First-principles data

SevenNet-l3i5 (machine-learned potential) run on Ta5W4Al in P4/mmm finished: Hill shear modulus = 59.04 GPa, E_VRH = 163.9 GPa, elastic constant C11 = 299.1 GPa, elastic constant C12 = 223.2 GPa, elastic constant C13 = 217.2 GPa, elastic constant C33 = 289.5 GPa
r2SCAN shifted to the HSE06 gap run on Li3TbHo2Se6 in C2/m finished: long-wavelength refractive index = 2.47, high-frequency dielectric constant = 6.10, n(589 nm) = 2.64, double refraction at long wavelengths = 0.109, birefringence Δn at 589 nm = 0.150, photon energy at which the direct absorption coefficient reaches 1 μm⁻¹ = 3.51 eV
DFT (LDA) run on Ba₂IrAu in R3m, no. 160, under biaxial strain of -2.4% in the (0001) plane finished: mean atomic volume = 33.6 A^3/atom
r2SCAN+U run on BaV(PO₄)₂ in C2/m, no. 12, at T = 600 K finished: median mean free path of heat carriers = 1.4 nm, median velocity of the phonons responsible for heat conduction = 2.8 km/s, median phonon lifetime (heat-carrying modes) = 0.49 ps
DFT (r2SCAN) run on Fe₃Ni₉Zn₂P₇ in P6̄, no. 174 finished: magnetic moment per atom = 0.00 μB per atom
DFT (r2SCAN) run on Ca₂MgIr₂In₃ in Cm, no. 8 finished: partial DOS of Ca 3d states at EF per eV and Ca atom = 0.27, partial DOS of Ir 5d states at EF per eV and Ir atom = 0.50, partial DOS of In 5s states at EF per eV and In atom = 0.057, partial DOS of In 5p states at EF per eV and In atom = 0.48
DFT (r2SCAN) run on Y₃Rh₂Pd in P4/mmm, no. 123 finished: ⟨q_Bader⟩(Y) = 1.62 e, ⟨q_Bader⟩(Rh) = -1.68 e, ⟨q_Bader⟩(Pd) = -1.51 e
r2SCAN+rVV10 run on Li₂TlPdBr₆ in P1̄, no. 2 finished: theoretical smallest valence-to-conduction band separation at the same k-point = 0.51 eV, theoretical SOC-corrected band gap = 0.37 eV
HSEsol run on dibarium trisilicate in P2₁/c, no. 14 finished: theoretical energy gap = 6.19 eV
DFT (r2SCAN) run on AgCuSe in Cmcm finished: B/G = 2.96, longitudinal speed of sound = 3.04 km/s, transverse sound velocity = 1.47 km/s, Debye sound velocity vD = 1.65 km/s, θD = 181 K, κph,min = 0.45 W/mK
DFT (r2SCAN) run on Cr5Fe in Cmmm (remark: metallic, and in good metals electrons carry most of the heat) finished: B/G = 1.01, longitudinal speed of sound = 6.26 km/s, transverse sound velocity = 4.08 km/s, Debye sound velocity vD = 4.48 km/s, θD = 574 K, κph,min = 1.5 W/mK
hybrid DFT (HSE06) run on zircon-type hafnium orthosilicate, substitutional N on the O site next to a H interstitial defect finished: complex binding energy for N_O⁺¹ + Hᵢ⁺¹ → (N_O–Hᵢ)⁺² (> 0 is attractive) = 0.45 eV, complex binding energy for N_O⁻¹ + Hᵢ⁺¹ → (N_O–Hᵢ)⁰ (> 0 is attractive) = 2.10 eV
hybrid DFT (HSE06) run on orthorhombic Sr2Si in Pnma, Si vacancy (remark: further charges may be stable) finished: charge-state transition level (+2/+1) referenced to the VBM = 0.63 eV, charge-state transition level (+2/+1) under the CBM = 0.19 eV
hybrid DFT (HSE06) run on Zn4In2As3I5 in Pmm2, carriers: both (remark: or more) finished: HSE06 hole effective mass along the heaviest direction = 50 m_e
DFT (r2SCAN) run on AgAu₄Zn₃ in I4/mmm, no. 139 finished: interband part of Im ε(ω) at a photon energy of 0.5 eV = 108, interband part of Im ε(ω) at a photon energy of 0.75 eV = 72, interband part of Im ε(ω) at a photon energy of 1 eV = 19, interband part of Im ε(ω) at a photon energy of 1.25 eV = 9.6, interband part of Im ε(ω) at a photon energy of 1.5 eV = 7.5, interband part of Im ε(ω) at a photon energy of 2 eV = 8.3
DFT-PBEsol run on ScSbSe, (110)-oriented film, ~11 Å thick, indexed on the ordered crystal's axes, outermost Sc replaced by In finished: WF = 3.82 eV